{"formula": "Li6Zn5O8", "sg": "P1", "xc": "r2SCAN", "net moment m per formula unit [Bohr magnetons]": 0.00}
{"formula": "hexagonal Co4ScSi", "sg": "P-6m2", "xc": "r2SCAN", "remark": "another spin order may be lower", "total spin moment [μB/formula unit]": 5.64}
{"formula": "MnNbO3", "sg": "P-1", "xc": "r²SCAN+U", "magnetic moment per formula unit [μB]": 0.00}
{"formula": "DyNi4B", "sg": "P6/mmm", "xc": "PBE", "remark": "4f moments left out", "total magnetic moment [μB per formula unit]": 0.00}
{"formula": "rhombohedral OsAc6O12", "sg": "R-3", "xc": "r2SCAN", "remark": "the magnetic order is undecided", "total magnetic moment [μB per formula unit]": 2.00}
{"formula": "GaTeBr", "sg": "P3m1", "xc": "r²SCAN+D4", "total spin moment per formula unit [μB]": 0.00}
{"formula": "cubic WMoBa2O6", "sg": "Fm-3m", "xc": "r²SCAN+SOC", "magnetic moment [μB per formula unit]": 2.01}
{"formula": "monoclinic Mo2Fe3F15", "sg": "C2/m", "xc": "r²SCAN+U", "remark": "the magnetic order is undecided", "total magnetic moment [μB per formula unit]": 0.00}
{"formula": "trigonal lutetium disilicate (Lu2Si2O7)", "sg": "P-31m", "xc": "r²SCAN0", "magnetic moment per formula unit [μB]": 0.00}
{"formula": "bixbyite lutetium(III) oxide", "xc": "r2SCAN", "total spin moment per formula unit [μB]": 0.00}
{"formula": "K2MgH4", "sg": "I4/mmm", "xc": "HSE06", "magnetic moment [μB per formula unit]": 0.00}
{"formula": "(NH4)8MnO4(IO4)7", "sg": "P-4", "xc": "HSE06+D3", "magnetic moment [μB/formula unit]": 0.00}
{"formula": "orthorhombic CuCoC8N12", "sg": "Cmmm", "xc": "HSE06", "remark": "not the ground state; doubtful: the run may have ended in a false, metastable or unconverged electronic or spin state", "net moment per formula unit [μB]": 1.00}
{"formula": "cubic thallium(I) hexafluorosilicate (Tl2SiF6)", "sg": "Fm-3m", "xc": "r2SCAN", "net moment m per formula unit [Bohr magnetons]": 0.00}
{"formula": "tetragonal GaTi2ZrN", "sg": "P4/mmm", "xc": "r2SCAN", "total magnetic moment [μB per formula unit]": 0.00}
{"formula": "MgCoIrSn", "sg": "F-43m", "xc": "M06-SX", "remark": "other calculations of this phase find no net moment", "net moment [μB/formula unit]": 1.50}
{"formula": "CdMnSe2", "sg": "C2/m", "xc": "PBEsol", "magnetic moment [μB/formula unit]": 0.00}
{"formula": "tetragonal CoIrNi6", "sg": "P4/mmm", "xc": "OFR2", "remark": "another spin order may be lower", "magnetic moment per formula unit [μB]": 6.58}
{"formula": "triclinic CrScBa2N4", "sg": "P-1", "xc": "r2SCAN", "remark": "the magnetic order is undecided", "total magnetic moment [μB per formula unit]": 0.18}
{"formula": "trigonal aluminium metaborate (AlB3O6)", "sg": "P-31m", "xc": "r²SCAN+rVV10", "net moment m per formula unit [Bohr magnetons]": 0.00}
{"formula": "Sn2MoO6", "sg": "P42/mnm", "xc": "HSE06", "net magnetic moment [μB per formula unit]": 0.00}
{"formula": "orthorhombic Ru2NiTh3", "sg": "Cmcm", "xc": "r2SCAN", "magnetic moment [μB per formula unit]": 0.00}
{"formula": "hexagonal Fe6Si2B", "sg": "P-62m", "xc": "r2SCAN", "total magnetic moment [μB per formula unit]": 13.29}
{"formula": "cubic CuEu", "sg": "Pm-3m", "xc": "LDA", "net moment per formula unit [μB]": 7.04}
{"formula": "tetragonal MnBaGe", "sg": "P4/nmm", "xc": "LDA+SOC", "remark": "other calculations of this phase find no net moment", "magnetic moment per formula unit [μB]": 2.21}
{"formula": "rock salt calcium monotelluride", "sg": "Fm-3m", "xc": "r²SCAN+rVV10", "magnetic moment [μB per formula unit]": 0.00}
{"formula": "Heusler Co2MnSi", "sg": "Fm-3m", "xc": "WC", "total magnetic moment [μB/formula unit]": 5.0}
{"formula": "monoclinic Ga2GeS4", "sg": "C2/m", "xc": "r2SCAN", "total spin moment [μB per formula unit]": 0.00}
{"formula": "chalcopyrite manganese germanium diarsenide", "xc": "RPBE", "remark": "in its own antiferromagnetic order", "magnetic moment per formula unit [μB]": 0.00}
{"formula": "tetragonal Au2Cu2Mg4Gd", "sg": "I4/mmm", "xc": "r2SCAN", "net moment per formula unit [μB]": 0.00}
{"formula": "orthorhombic europium diiodide (EuI2)", "sg": "Pnma", "xc": "PBEsol+U", "magnetic moment per formula unit [μB]": 7.00}
{"formula": "rhombohedral Al2BaSb2O7", "sg": "R32", "xc": "r²SCANh", "total magnetic moment [μB per formula unit]": 0.00}